Calculated properties

r²SCAN predicts that Al5Ga2Mg4 (P2/m, No. 10) has a hull distance of 72 meV/atom, an energy of cohesion of 2.78 eV/atom, a DOS(EF) of 0.39 per eV per atom, a band value of the electronic specific heat coefficient of 10.2 mJ/(mol K²) and a density of 3.06 g cm⁻³.

r²SCAN predicts that La2Au3Al4Sb (P-4m2) has a hull distance of 115 meV/atom, an energy of cohesion of 4.26 eV/atom, a DOS(EF) of 0.37 per eV per atom, a band value of the electronic specific heat coefficient of 8.7 mJ/(mol K²), a density of 8.47 g cm⁻³ and a formation enthalpy with spin-orbit coupling of -0.779 eV/atom.